NiSi(111) [Pnma]/Bi2O2Se(101) [I4/mmm] stack by r²SCAN+rVV10 (remark: this method failed a lab check: work of separation) → work of separation W_sep 1.36 J/m2
MgSe(100) [Fm-3m]/HgF2(100) [Fm-3m] stack by r²SCAN+rVV10 → work of separation W_sep 2.24 J/m2, shortest film–substrate distance 1.84 Å, interface dipole Δ -2.87 eV
ZnSe(110) [F-43m]/AgInS2(110) [I-42d] stack by r²SCAN+rVV10 → ideal work of separation 1.10 J/m2, shortest cross-interface distance d_min 2.29 Å, interface dipole Δ -0.14 eV
RuP2(010) [Pnnm]/ScAl3N4(010) [Cm] [wurtzite (11-20)] stack, lattice match 2 by r²SCAN+rVV10 → work of separation W_sep 2.00 J/m2, shortest film–substrate distance 1.70 Å, interface dipole Δ 2.02 eV
V3Sb(100) [Pm-3n]/CuAl2(101) [I4/mcm] stack by r²SCAN+rVV10 → work of separation W_sep 3.49 J/m2, shortest film–substrate distance 2.47 Å, Φ(film) − Φ(substrate) -1.02 eV
Ge(110) [Fd-3m]/ZnSe(110) [F-43m] stack by r²SCAN+rVV10 → ideal work of separation 1.53 J/m2, shortest cross-interface distance d_min 2.39 Å, interface dipole Δ 0.09 eV
Im-3m Li(110) on Pm-3m YZn(110) by r²SCAN+rVV10 → work of separation W_sep 1.50 J/m2, shortest film–substrate distance 2.78 Å, Φ(film) − Φ(substrate) -0.51 eV
Nb(110) [Im-3m]/MnGa(001) [P4/mmm] stack by r²SCAN+rVV10 → work of separation W_sep 4.35 J/m2, shortest film–substrate distance 2.70 Å
LiCl(001)/Pb(001) interface by r²SCAN+rVV10 (remark: this method failed a lab check: a work of adhesion's change between two substrates) → work of separation W_sep 0.23 J/m2, interfacial work of adhesion (bounded above by 2γ of the metal) 0.23 J/m2, equilibrium wetting angle θ_eq 121 °
P63/mmc Ru(10-10) on I41/amd YSi2(001) by r²SCAN+rVV10 → work of separation W_sep 4.65 J/m2, shortest film–substrate distance 2.27 Å, Φ(film) − Φ(substrate) 0.264 eV
Pr2O2Se(0001) [P-3m1]/SrF2(111) [Fm-3m] stack by r²SCAN+rVV10 → work of separation W_sep 1.50 J/m2, shortest film–substrate distance 2.41 Å, interface dipole Δ 0.05 eV
Fm-3m RbF(100) on I-42d CuInSe2(110) by r²SCAN+rVV10 → work of separation W_sep 0.327 J/m2, shortest film–substrate distance 2.09 Å, interface dipole Δ -1.62 eV
Pm-3m HoRh(110) on F-43m TiNiSn(110) by r²SCAN+rVV10 (remark: this method failed a lab check: work of separation) → work of separation W_sep 3.13 J/m2
Ta-terminated ε-TaN-structured TaN(0001)/Re(0001) interface by r²SCAN+rVV10 → work of separation W_sep 6.04 J/m2, interfacial work of adhesion (bounded above by 2γ of the metal) 6.04 J/m2, equilibrium wetting angle θ_eq 28 °, interface spacing 2.11 Å
Ti2GaC(0001) [P6_3/mmc]/LuS(100) [Fm-3m] stack by r²SCAN+rVV10 → work of separation W_sep 2.39 J/m2, shortest film–substrate distance 2.59 Å, Φ(film) − Φ(substrate) 2.30 eV
P42/mnm SnO2(100) on Pmc21 ScAlN2(010) [wurtzite (10-10)] by r²SCAN+rVV10 → work of separation W_sep 3.08 J/m2, shortest film–substrate distance 2.16 Å, interface dipole Δ 3.20 eV
AlP(100) [F-43m]/SrO(100) [Fm-3m] stack by r²SCAN+rVV10 → work of separation W_sep 1.38 J/m2, shortest film–substrate distance 1.79 Å, interface dipole Δ 3.63 eV
YSi2(001) [I4_1/amd]/BiSe2(100) [C2/m] stack by r²SCAN+rVV10 (remark: this method failed a lab check: work of separation) → work of separation W_sep 1.15 J/m2
WP2(010) [Cmc2_1]/MgH2(100) [P4_2/mnm] stack, lattice match 2 by r²SCAN+rVV10 (remark: this method failed a lab check: work of separation) → work of separation W_sep 1.46 J/m2
Ca(100) [Fm-3m]/NbIr3(100) [Pm-3m] stack by r²SCAN+rVV10 → work of separation W_sep 3.36 J/m2, shortest film–substrate distance 2.91 Å, Φ(film) − Φ(substrate) -2.20 eV
NbN(10-10) [P-6m2]/Ni3Si(110) [Pm-3m] stack, lattice match 2 by r²SCAN+rVV10 → work of separation W_sep 3.36 J/m2, shortest film–substrate distance 1.89 Å, Φ(film) − Φ(substrate) 1.16 eV
Sc2Si2O7(111)/Pd(111) interface by r²SCAN+rVV10 (remark: this method failed a lab check: a work of adhesion's change between two substrates) → work of separation W_sep 0.96 J/m2, interfacial work of adhesion (bounded above by 2γ of the metal) 0.96 J/m2, equilibrium wetting angle θ_eq 120 °
I4/m CsAgO(110) on P63/mmc MoTe2(0001) by r²SCAN+rVV10 → work of separation W_sep 0.312 J/m2, shortest film–substrate distance 3.82 Å, interface dipole Δ -1.18 eV
Li2Se(111) [Fm-3m]/Bi2Te2Se(0001) [R-3m] stack by r²SCAN+rVV10 → work of separation W_sep 0.28 J/m2, shortest film–substrate distance 2.91 Å, interface dipole Δ -0.11 eV